Task: estimate the r2SCAN with hybrid band edges result for a film of a-P$_{0.5}$Y$_{0.5}$O$_{1.45}$N$_{0.36}$ on 4H-SiC (remark: a learned potential made the glass; this method failed a lab check: barrier for electrons).
Answer: ΔE$_{c}$ (P$_{0.5}$Y$_{0.5}$O$_{1.45}$N$_{0.36}$ relative to 4H-SiC) 2.35 eV

Q: What does r2SCAN+rVV10 with HSE06 band edges give for P63/mmc NbSe2(0001) on R-3 MgTiO3(0001) (remark: this method failed a lab check: a barrier's change between two metals on one substrate)?
A: The φ$_{Bn}$ is 4.06 eV and the φ$_{Bp}$ is 1.21 eV.

Task: estimate the r2SCAN+rVV10 with HSE06 band edges result for tetragonal TiAl(110)/tetragonal TeO$_{2}$(100) (remark: this method failed a lab check: a barrier's change between two metals on one substrate).
Answer: φ$_{Bn}$ 1.67 eV and φ$_{Bp}$ 2.46 eV

Q: What does r2SCAN+rVV10 with HSE06 band edges give for cubic TaN(100)/tetragonal RbAlF$_{4}$(100), lattice match 2 (remark: this method failed a lab check: a barrier's change between two metals on one substrate)?
A: The φ$_{Bn}$ is 1.79 eV and the φ$_{Bp}$ is 7.87 eV.

Q: What does r2SCAN+rVV10 with HSE06 band edges give for P-3m1 Ag2F(10-10) on I4/mmm Ca4P2O(001) (remark: this method failed a lab check: a barrier's change between two metals on one substrate)?
A: The φ$_{Bn}$ is 1.99 eV and the φ$_{Bp}$ is 0.0420 eV.

Q: What does r2SCAN with HSE06 band edges give for the ScAu–Ga$_{2}$AsSb(001) interface (remark: this method failed its lab check)?
A: The φ$_{Bn}$ is -0.07 eV and the φ$_{Bp}$ is 0.48 eV.

Task: estimate the r2SCAN+rVV10 with HSE06 band edges result for cubic TiN(100)/defect chalcopyrite ZnAl$_{2}$Se$_{4}$(100) (remark: this method failed a lab check: a barrier's change between two metals on one substrate).
Answer: φ$_{Bn}$ 0.09 eV and φ$_{Bp}$ 3.14 eV

Task: estimate the r2SCAN+rVV10 with HSE06 band edges result for P63/mmc PtSn(10-10) on Fm-3m CaO(100) (remark: this method failed a lab check: a barrier's change between two metals on one substrate).
Answer: φ$_{Bn}$ 2.23 eV and φ$_{Bp}$ 3.08 eV